First-principles data

Crystal; Space group; Method; Result
Mo-Au-Zn compound MoAuZn; P4mm; PET-OMAD-S (machine-learned potential); "G_VRH 53.50 GPa; modulus of elasticity (Hill average) 145.6 GPa; C11 282.9 GPa; C12 144.3 GPa; C13 140.6 GPa; C33 189.7 GPa"
ordered Sr0.5Ba0.5O2; C2/m; MACE-MPA-0 (machine-learned potential); "G_VRH 38.93 GPa; modulus of elasticity (Hill average) 100.6 GPa; Voigt-Reuss-Hill Poisson ratio ν_VRH 0.292; longitudinal sound speed in the polycrystalline material 5.164 km s⁻¹; transverse elastic wave velocity in the polycrystal 2.799 km s⁻¹; Debye temperature (elastic) 368.3 K"
AlInBP3; Cm; PET-OMAD-S (machine-learned potential); "G_VRH 48.42 GPa; modulus of elasticity (Hill average) 123.5 GPa; Voigt-Reuss-Hill Poisson ratio ν_VRH 0.275; estimated Vickers hardness (empirical correlation) 7.311 GPa; longitudinal sound speed in the polycrystalline material 6.495 km s⁻¹; transverse elastic wave velocity in the polycrystal 3.617 km s⁻¹"
Mn-Fe-Ni compound Mn3Fe2Ni2; Imm2; MEAM (force field); "G_VRH 53.19 GPa; modulus of elasticity (Hill average) 143.3 GPa; Voigt-Reuss-Hill Poisson ratio ν_VRH 0.347; longitudinal sound speed in the polycrystalline material 5.376 km s⁻¹; transverse elastic wave velocity in the polycrystal 2.600 km s⁻¹; Debye temperature (elastic) 381.3 K"
Ruddlesden–Popper Ti2Sr3O7; I4/mmm; PBEsol; "G_VRH 89.98 GPa; modulus of elasticity (Hill average) 225.5 GPa; C11 291.3 GPa; C12 78.87 GPa; C13 89.68 GPa"
Sc-Ru-Pd-Zn compound Sc4RuPd2Zn; R-3m; MACE-MPA-0 (machine-learned potential); "G_VRH 39.41 GPa; modulus of elasticity (Hill average) 104.0 GPa; C11 148.8 GPa; C12 76.53 GPa; C13 62.30 GPa; C33 162.8 GPa"
Co-Ag-Cu compound CoAgCu3; R3m; MACE-MPA-0 (machine-learned potential); "G_VRH 47.04 GPa; modulus of elasticity (Hill average) 125.8 GPa; C11 220.4 GPa; C12 109.1 GPa; C13 71.28 GPa; C33 215.8 GPa"
La-Ni-Au compound La3Ni2Au2; C2/m; PET-OMat-S (machine-learned potential); "G_VRH 16.22 GPa; modulus of elasticity (Hill average) 44.98 GPa; Voigt-Reuss-Hill Poisson ratio ν_VRH 0.386; longitudinal sound speed in the polycrystalline material 3.099 km s⁻¹; transverse elastic wave velocity in the polycrystal 1.334 km s⁻¹; Debye temperature (elastic) 155.3 K"
zirconium gallium carbide Zr2GaC; R3m; PET-OMat-S (machine-learned potential); "G_VRH 69.96 GPa; modulus of elasticity (Hill average) 174.1 GPa; C11 226.9 GPa; C12 72.08 GPa; C13 59.79 GPa; C33 190.4 GPa"
Cd2Zn2S2SeTe; Aem2; Stillinger-Weber (force field); "G_VRH 33.28 GPa; modulus of elasticity (Hill average) 85.69 GPa; maximum phonon frequency at Γ (simulation cell) 421.2 cm⁻¹; ΔE vs. C2 order 5.285 meV per atom; Voigt-Reuss-Hill Poisson ratio ν_VRH 0.287; longitudinal sound speed in the polycrystalline material 4.636 km s⁻¹"
SnGe5SiC; Pm; GFN1-xTB (tight binding); "G_VRH 30.19 GPa; modulus of elasticity (Hill average) 80.43 GPa; maximum phonon frequency at Γ (simulation cell) 622.8 cm⁻¹; Voigt-Reuss-Hill Poisson ratio ν_VRH 0.332; estimated Vickers hardness (empirical correlation) 4.559 GPa; longitudinal sound speed in the polycrystalline material 4.868 km s⁻¹"
Al8Cu2Ag2PtNi3; Fmm2; PET-OMat-S (machine-learned potential); "G_VRH 39.27 GPa; modulus of elasticity (Hill average) 105.9 GPa; maximum phonon frequency at Γ (simulation cell) 387.3 cm⁻¹; mixing energy relative to Pt2AgCuAl4 and Ni2AgCuAl4 in the Pmm2 structure -4.328 meV per atom; Voigt-Reuss-Hill Poisson ratio ν_VRH 0.348; longitudinal sound speed in the polycrystalline material 4.972 km s⁻¹"